DFT results

At the r2SCAN+U level, perovskite TlCrO₃ shows a volume of the unit cell (20 atoms) of 221.8 Å³.
At the MACE-MPA-0 (machine-learned potential) level, rhombohedral Pb₂STe in R3̄m, rhombohedral shows a cell volume (hexagonal axes) of 375.3 Å³, a number of formula units Z of 3 and a volume per atom of 31.28 Å³.
At the GGA-PBE level, SmV10Mo2 in Immm shows a volume of the unit cell (Z = 2) of 402.2 Å³.
According to vdW-DF-C09, Sc2RuPd in Fm-3m has a unit cell volume of 264.0 Å³ and a number of formula units Z of 4.